Within HSE06, ScBiO₃ [P3̄m1, No. 164] is found to have a computed E_g (direct) of 2.998 eV. Within ωB97X, RbCa₂Cl₅ [Immm, No. 71] (at p = 6 GPa) is found to have a computed E_g (direct) of 11.43 eV. Within HSE06, Sr₂AuAsO₆ [C2/m, No. 12] (-0.75% (010) biaxial strain) is found to have a computed E_g (direct) of 3.273 eV, a hole effective mass (harmonic mean over directions) of 2.862 m0, a strain energy E_s of 1.216 meV atom⁻¹ and a ⟨σ_∥⟩ (tension positive) of -1.726 GPa. ordered Cd₀.₂Zn₀.₈S₀.₂Te₀.₈ [I4̄, No. 82] was studied in HLE16, where its computed E_g (direct) equals 2.000 eV.